[HSE06] PuBi2Tl3S6 (space group C2/m): calculated least direct gap = 1.70 eV
[r2SCAN shifted to the HSE06 gap] Zn3YN3 (space group P63/mmc): calculated onset above band gap = 0.03 eV, onset of direct absorption at 10 per μm = 3.25 eV, direct absorption at 589 nm = 2.8 per μm, efficiency of an ideal solar cell 0.5 μm thick by direct absorption = 24.2 %
[r2SCAN] beta-magnesium pyrovanadate (010) surface, terminated by O over O, O and Mg2V, from the bulk band edges: surface ionization energy = 7.96 eV
[r2SCAN+rVV10 and r2SCAN] AlGa4CuTe8 (space group P-42m): electron Frohlich coupling = 0.265, electron polaron binding = 6.5 meV, electron polaron mass = 0.34 m_e, mean longitudinal polar phonon = 25 meV
[r2SCAN+rVV10] Fm-3m Au(100) on Fm-3m NaI(100): shortest distance across = 3.01 Å, interface dipole = 1.02 eV
[r2SCAN] cesium orthovanadate (space group P21/m): magnetic moment = 0.00 μB per atom
[r2SCAN] Pt4CoCa2Ge3 (space group P-4m2): largest spin moment within a sphere = 2.07 μB
[r2SCAN] PtSr8Si2O14 (001) surface (space group C2), terminated by SrO over O, from the bulk band edges: surface ionization energy = 3.59 eV
[r2SCAN+U] VCrO3 (space group R3c): mean on site force constant (Cr) = 337 N/m, mean on site force constant (V) = 293 N/m, mean on site force constant (O) = 226 N/m
[r2SCAN+rVV10] CdC2O2N2H6I2 (space group P-1): field gradient Vzz (Cd) = 3.10 ×10²¹ V/m², field gradient's asymmetry (Cd) = 0.39, field gradient Vzz (C) = 4.25 ×10²¹ V/m², field gradient's asymmetry (C) = 0.56, field gradient Vzz (O) = -11.2 ×10²¹ V/m², field gradient's asymmetry (O) = 0.77
[HSE06] wurtzite gallium(III) nitride (space group P63mc), Be_Ga-Ge_Ga associate: net spin moment (charge 0) = 0 μB
[r2SCAN] B2 nickel monoaluminide (space group Pm-3m): density = 6.08 g/cm³, energy above competing phases = -58 meV/atom, cohesive energy = 4.79 eV/atom, states at Fermi level = 0.39 per eV per atom; vs observed: density = 5.86 g/cm³
[r2SCAN+rVV10] YCu2 (space group Imma): bulk modulus = 92 GPa
[r2SCAN] Au6Al2Ge (space group C2/m): plasma frequency = 5.97 eV, rms Fermi velocity = 9.59 ×10⁵ m/s, resistivity times mean free path = 13.9 ×10⁻¹⁶ Ω m², lowest plasma frequency = 4.61 eV, highest plasma frequency = 6.74 eV, resistivity times mean free path along best axis = 11.4 ×10⁻¹⁶ Ω m²
[r2SCAN] Al2Ga3Y2 (space group Cmcm): reflectance (450 nm) = 61 %, reflectance (550 nm) = 60 %, reflectance (633 nm) = 61 %, reflectance (650 nm) = 61 %
[r2SCAN] SrAgTeF (space group P4/nmm), (101) surface, ending in Te over AgF, from the bulk band edges: surface electron affinity = 3.32 eV
[r2SCAN with HSE06 band edges] CuYS2 (space group Pnma), point defect Zr_Y: unpaired electrons (charge +1) = 0.00, unpaired electrons (charge 0) = 1, unpaired electrons (charge -1) = 2
[PBEsol] CoNb2 (space group I4/mcm): resistivity times mean free path, ρλ (along c) = 11.71 10⁻¹⁶ Ω m²
[HSE06] NiSc2Mg2 (space group I4/mmm), (001)-plane biaxial strain: +2%, cell clamped out of plane: lowest optical phonon at the zone centre (negative if imaginary) = 101.2 cm⁻¹
[r2SCAN+U] MnCa2SbO6 (space group P21/m): gap slope with pressure = -20.9 meV/GPa, calculated gap slope with log volume = 3.11 eV, calculated least direct gap slope with log volume = 3.00 eV, log moment slope with log volume = 0.24, hydrostatic bulk modulus = 148 GPa
[r2SCAN] Sr2MgPt3Ga4 (space group P-4m2): mean Bader charge (Sr) = 1.41 e, mean Bader charge (Mg) = 1.49 e, mean Bader charge (Pt) = -1.51 e, mean Bader charge (Ga) = 0.06 e
[HSE06] Ni2AgIO6 (space group R3): sizes of the largest moments within atomic spheres (Ni) = 1.72 μB
[r2SCAN] Ca2AgInTe4 (space group I-42m): lowest optical phonon at the zone centre (negative if imaginary) = 29.84 cm⁻¹, mean lattice thermal conductivity at 300 K = 0.744 W/(m K), lattice thermal conductivity across the c axis at 300 K = 0.862 W/(m K), lattice thermal conductivity along the c axis at 300 K = 0.508 W/(m K), mean lattice thermal conductivity at 300 K with a single isotope of each element = 0.747 W/(m K)
[r2SCAN] K2Cu3MgF12 (space group R-3m): volume = 14.3 Å³ per atom
[r2SCAN] Sc4Mg5Zr (space group P4/mmm): plasma frequency = 2.89 eV, rms Fermi velocity = 2.74 ×10⁵ m/s, resistivity times mean free path = 18.6 ×10⁻¹⁶ Ω m², lowest plasma frequency = 2.19 eV, highest plasma frequency = 3.18 eV, resistivity times mean free path along best axis = 15.8 ×10⁻¹⁶ Ω m²
[r2SCAN with HSE06 band edges] yttrium carbodiimide (space group R-3c), point defect H_i, under the most favorable growth conditions for the defect: formation energy with Fermi level in mid gap = 1.56 eV
[r2SCAN] ReCsF6 (space group R-3) (remark: without LO-TO splitting): highest zone-center phonon = 682 cm⁻¹
[r2SCAN + spin-orbit coupling] PdTa2Se6 (space group C2/m) (remark: The undoped crystal's own electrons and holes change the coefficient by 10 μV/K or more up to 10²⁰ per cm³ at 300 K, up to 10²⁰ at 600 K and up to 10²¹ at 900 K, and the second set's often at heavier doping and lower temperature too. Those values, of which some even have their sign reversed, hang on the overlap, and on giving electrons and holes the same relaxation time. r2SCAN can close a real gap): undoped Seebeck coefficient (300 K) = -15 μV/K, undoped Seebeck coefficient (600 K) = -15 μV/K, undoped Seebeck coefficient (900 K) = -14 μV/K
[r2SCAN+rVV10] InCs4I5 (501) surface (space group P4): surface energy = 0.23 J/m²
[r2SCAN] CuPdSr3 (space group P21/m): field gradient Vzz (Pd) = -5.10 ×10²¹ V/m², field gradient's asymmetry (Pd) = 0.85, quadrupole coupling size (Pd) = 81.4 MHz, highest NQR line (Pd) = 22.1 MHz, field gradient Vzz (Cu) = -3.57 ×10²¹ V/m², field gradient's asymmetry (Cu) = 0.28
[r2SCAN] Ta4BTe5 (space group C2/m): elastic constant (C46) = -4.4 GPa
[r2SCAN+rVV10] C10H4O2S2 (space group P21/c): mean Bader charge (C) = 0.10 e, mean Bader charge (H) = 0.14 e, mean Bader charge (O) = -1.18 e, mean Bader charge (S) = 0.38 e